DFT results

Crystal  Space group  Method  Result
La2Pt3AgSn4  P-4m2  r2SCAN  plasma frequency 4.65 eV; rms Fermi velocity 6.84 ×10⁵ m/s; resistivity times mean free path 15.8 ×10⁻¹⁶ Ω m²; lowest plasma frequency 3.91 eV; highest plasma frequency 4.98 eV; resistivity times mean free path along best axis 13.9 ×10⁻¹⁶ Ω m²
tetragonal ZrPd₆Au₂  P4₂/mnm  r2SCAN  plasma frequency 4.39 eV; rms Fermi velocity 5.73 ×10⁵ m/s; resistivity times mean free path 15.7 ×10⁻¹⁶ Ω m²; lowest plasma frequency 3.43 eV; highest plasma frequency 4.80 eV; resistivity times mean free path along best axis 13.7 ×10⁻¹⁶ Ω m²
rhombohedral CuTiS₂  R3m  r2SCAN  plasma frequency 1.60 eV; rms Fermi velocity 2.38 ×10⁵ m/s; resistivity times mean free path 51.4 ×10⁻¹⁶ Ω m²; lowest plasma frequency 1.34 eV; highest plasma frequency 1.72 eV; resistivity times mean free path along best axis 40.7 ×10⁻¹⁶ Ω m²
triclinic Nb₄Ru₅Ir  P-1  r2SCAN  plasma frequency 4.07 eV; rms Fermi velocity 4.13 ×10⁵ m/s; resistivity times mean free path 13.3 ×10⁻¹⁶ Ω m²; lowest plasma frequency 3.45 eV; highest plasma frequency 4.81 eV; resistivity times mean free path along best axis 9.61 ×10⁻¹⁶ Ω m²
monoclinic TaPdTe₂  P2₁/c  r²SCAN+rVV10  plasma frequency 1.78 eV; rms Fermi velocity 2.97 ×10⁵ m/s; resistivity times mean free path 49.9 ×10⁻¹⁶ Ω m²; lowest plasma frequency 1.05 eV; highest plasma frequency 2.59 eV; resistivity times mean free path along best axis 26.3 ×10⁻¹⁶ Ω m²
tetragonal TaV₂Al  P4/mmm  r2SCAN  plasma frequency 2.50 eV; rms Fermi velocity 3.90 ×10⁵ m/s; resistivity times mean free path 32.3 ×10⁻¹⁶ Ω m²; lowest plasma frequency 2.30 eV; highest plasma frequency 2.87 eV; resistivity times mean free path along best axis 26.0 ×10⁻¹⁶ Ω m²
monoclinic La₄SnAsSe₂  P2/m  r²SCAN+rVV10  plasma frequency 3.12 eV; rms Fermi velocity 6.19 ×10⁵ m/s; resistivity times mean free path 31.3 ×10⁻¹⁶ Ω m²; lowest plasma frequency 3.09 eV; highest plasma frequency 3.17 eV; resistivity times mean free path along best axis 31.1 ×10⁻¹⁶ Ω m²
hexagonal CrV₃S₆  P6₃22  r2SCAN  plasma frequency 0.55 eV; rms Fermi velocity 1.61 ×10⁵ m/s; resistivity times mean free path 306 ×10⁻¹⁶ Ω m²; lowest plasma frequency 0.49 eV; highest plasma frequency 0.58 eV; resistivity times mean free path along best axis 283 ×10⁻¹⁶ Ω m²
Zr2NiAl3  P63/mmc  r2SCAN  plasma frequency 3.28 eV; rms Fermi velocity 3.33 ×10⁵ m/s; resistivity times mean free path 16.5 ×10⁻¹⁶ Ω m²; lowest plasma frequency 2.65 eV; highest plasma frequency 4.27 eV; resistivity times mean free path along best axis 9.95 ×10⁻¹⁶ Ω m²
TiAl3  P63/mmc  r2SCAN  plasma frequency 4.51 eV; rms Fermi velocity 4.77 ×10⁵ m/s; resistivity times mean free path 12.2 ×10⁻¹⁶ Ω m²; lowest plasma frequency 4.48 eV; highest plasma frequency 4.58 eV; resistivity times mean free path along best axis 11.0 ×10⁻¹⁶ Ω m²
tetragonal Fe₂Al₃  I4/mmm  r2SCAN  plasma frequency 2.97 eV; rms Fermi velocity 2.80 ×10⁵ m/s; resistivity times mean free path 16.7 ×10⁻¹⁶ Ω m²; lowest plasma frequency 1.66 eV; highest plasma frequency 3.44 eV; resistivity times mean free path along best axis 12.7 ×10⁻¹⁶ Ω m²
orthorhombic TiCu₅  Cmmm  r2SCAN  plasma frequency 3.99 eV; rms Fermi velocity 3.22 ×10⁵ m/s; resistivity times mean free path 11.1 ×10⁻¹⁶ Ω m²; lowest plasma frequency 2.91 eV; highest plasma frequency 4.93 eV; resistivity times mean free path along best axis 7.38 ×10⁻¹⁶ Ω m²
tetragonal SrCa₂Pt₂  P4/mbm  r2SCAN  plasma frequency 2.12 eV; rms Fermi velocity 4.96 ×10⁵ m/s; resistivity times mean free path 54.9 ×10⁻¹⁶ Ω m²; lowest plasma frequency 2.00 eV; highest plasma frequency 2.35 eV; resistivity times mean free path along best axis 45.4 ×10⁻¹⁶ Ω m²
orthorhombic Nb₃RuIr₂  Cmmm  r2SCAN  plasma frequency 7.04 eV; rms Fermi velocity 5.99 ×10⁵ m/s; resistivity times mean free path 6.39 ×10⁻¹⁶ Ω m²; lowest plasma frequency 6.82 eV; highest plasma frequency 7.42 eV; resistivity times mean free path along best axis 5.68 ×10⁻¹⁶ Ω m²
Hf6AuGa  Pm-3  r2SCAN  plasma frequency 3.07 eV; rms Fermi velocity 2.97 ×10⁵ m/s; resistivity times mean free path 17.4 ×10⁻¹⁶ Ω m²; spin polarisation of current 1 %
orthorhombic LaY₂Cu₄Ge₄  Immm  r2SCAN  plasma frequency 2.98 eV; rms Fermi velocity 5.42 ×10⁵ m/s; resistivity times mean free path 31.7 ×10⁻¹⁶ Ω m²; lowest plasma frequency 2.49 eV; highest plasma frequency 3.56 eV; resistivity times mean free path along best axis 24.3 ×10⁻¹⁶ Ω m²
Mg2In8Sn  P4/mmm  r2SCAN  plasma frequency 7.06 eV; rms Fermi velocity 11.1 ×10⁵ m/s; resistivity times mean free path 11.5 ×10⁻¹⁶ Ω m²; lowest plasma frequency 6.85 eV; highest plasma frequency 7.16 eV; resistivity times mean free path along best axis 11.2 ×10⁻¹⁶ Ω m²
monoclinic Pd₃Au₂Sb₂  C2/m  r2SCAN  plasma frequency 5.36 eV; rms Fermi velocity 9.34 ×10⁵ m/s; resistivity times mean free path 16.5 ×10⁻¹⁶ Ω m²; lowest plasma frequency 3.54 eV; highest plasma frequency 6.18 eV; resistivity times mean free path along best axis 12.8 ×10⁻¹⁶ Ω m²
tetragonal NdNi₂Si₂  I4/mmm  r2SCAN  plasma frequency 4.88 eV; rms Fermi velocity 4.80 ×10⁵ m/s; resistivity times mean free path 11.0 ×10⁻¹⁶ Ω m²; lowest plasma frequency 4.49 eV; highest plasma frequency 5.57 eV; resistivity times mean free path along best axis 9.45 ×10⁻¹⁶ Ω m²
Sr8InGa2  C2/m  r2SCAN  plasma frequency 1.29 eV; rms Fermi velocity 2.87 ×10⁵ m/s; resistivity times mean free path 91.3 ×10⁻¹⁶ Ω m²; lowest plasma frequency 0.96 eV; highest plasma frequency 1.56 eV; resistivity times mean free path along best axis 64.0 ×10⁻¹⁶ Ω m²
hexagonal MnCo₃  P-6m2  r2SCAN  plasma frequency 5.86 eV; rms Fermi velocity 4.35 ×10⁵ m/s; resistivity times mean free path 9.17 ×10⁻¹⁶ Ω m²; lowest plasma frequency 5.58 eV; highest plasma frequency 6.00 eV; resistivity times mean free path along best axis 7.90 ×10⁻¹⁶ Ω m²
tetragonal TiPd₂Al₃  P4/mmm  r2SCAN  plasma frequency 4.42 eV; rms Fermi velocity 5.30 ×10⁵ m/s; resistivity times mean free path 14.1 ×10⁻¹⁶ Ω m²; lowest plasma frequency 4.22 eV; highest plasma frequency 4.52 eV; resistivity times mean free path along best axis 13.2 ×10⁻¹⁶ Ω m²
Ca3Mg7Zn2  R-3m  r2SCAN  plasma frequency 4.56 eV; rms Fermi velocity 5.98 ×10⁵ m/s; resistivity times mean free path 15.5 ×10⁻¹⁶ Ω m²; lowest plasma frequency 4.32 eV; highest plasma frequency 5.02 eV; resistivity times mean free path along best axis 13.7 ×10⁻¹⁶ Ω m²
monoclinic Sn₃SeS₃  P2₁/m  r²SCAN+rVV10  plasma frequency 0.32 eV; rms Fermi velocity 2.47 ×10⁵ m/s; lowest plasma frequency 0.17 eV; highest plasma frequency 0.44 eV; resistivity times mean free path along best axis 665 ×10⁻¹⁶ Ω m²